orthorhombic GaO6SbTi [P21212, #18] was studied in PET-MAD, harmonic, at constant volume, on a structure that the potential relaxed and DFT didn't, where its harmonic heat capacity at 298 K by a learned potential equals 164.7 J/(mol K).
orthorhombic niobium molybdenum oxide Nb2MoO6 [Pbcn, #60] was studied in PET-MAD, harmonic, at constant volume, on a structure that the potential relaxed and DFT didn't, where its harmonic heat capacity at 298 K by a learned potential equals 176.4 J/(mol K).
Within PET-MAD, harmonic, at constant volume, on a structure that the potential relaxed and DFT didn't, rhombohedral Ca-Al-Sn compound CaAlSn5 [R-3m, #166] is found to have a harmonic heat capacity at 298 K by a learned potential of 167.3 J/(mol K).
monoclinic N4SiSr2Zn2 [C2/c, #15] was studied in PET-MAD, harmonic, at constant volume, on a structure that the potential relaxed and DFT didn't, where its harmonic heat capacity at 298 K by a learned potential equals 174.6 J/(mol K).
Within PET-MAD, harmonic, at constant volume, on a structure that the potential relaxed and DFT didn't, monoclinic AsIn2N [P21, #4] is found to have a harmonic heat capacity at 298 K by a learned potential of 87.2 J/(mol K).
BiSc2F3 [P4mm] was studied in PET-MAD, harmonic, at constant volume, on a structure that the potential relaxed and DFT didn't, where its harmonic heat capacity at 298 K by a learned potential equals 133.2 J/(mol K).
rhombohedral sodium manganese vanadium oxide NaMnVO4 [R-3, #148] was studied in a learned potential, harmonic, at constant volume, on a structure that the potential relaxed and DFT didn't, where its harmonic heat capacity at 298 K by a learned potential equals 135.8 J/(mol K).
Within PET-MAD, harmonic, at constant volume, on a structure that the potential relaxed and DFT didn't, YGaO2 [R-3m] is found to have a harmonic heat capacity at 298 K by a learned potential of 82.4 J/(mol K).
Sc5Ge3 [P63/mcm] (element: Sc) was studied in a learned potential, harmonic, at constant volume, without any electrons' part, on a structure that the potential relaxed and DFT didn't, where its harmonic heat capacity at 298 K by a learned potential equals 185.6 J/(mol K).
Within PET-MAD, harmonic, at constant volume, on a structure that the potential relaxed and DFT didn't, orthorhombic bismuth zinc rhodium oxide BiZn2RhO5 [Cmcm, #63] is found to have a harmonic heat capacity at 298 K by a learned potential of 180.0 J/(mol K).
monoclinic bismuth zinc zirconium oxide Bi2ZnZrO6 [Cc, #9] was studied in PET-MAD, harmonic, at constant volume, on a structure that the potential relaxed and DFT didn't, where its harmonic heat capacity at 298 K by a learned potential equals 206 J/(mol K).
Within a learned potential, harmonic, at constant volume, without any electrons' part, on a structure that the potential relaxed and DFT didn't, monoclinic Cs-Pt compound Cs4Pt [P21/m, #11] is found to have a harmonic heat capacity at 298 K by a learned potential of 124.0 J/(mol K).
Within a learned potential, harmonic, at constant volume, without any electrons' part, on a structure that the potential relaxed and DFT didn't, monoclinic Al2AsBi3GaIn [Cm, #8] is found to have a harmonic heat capacity at 298 K by a learned potential of 188.0 J/(mol K).
CoZrRuO6 [P-31c] was studied in PET-OMat, harmonic, at constant volume, on a structure that the potential relaxed and DFT didn't, where its harmonic heat capacity at 298 K by a learned potential equals 170.1 J/(mol K).